DFT results

When BeCdS2 [I-42d] is calculated with HSE06 with spin-orbit coupling where it matters, averaged at 300 K, the avg. mh* at the HSE06 level is 0.83 mₑ.
We ran HSE06 with spin-orbit coupling where it matters, averaged at 300 K, over all directions on FLi4O4V [Cc] and found that its avg. mh* at the HSE06 level is 8.43 mₑ.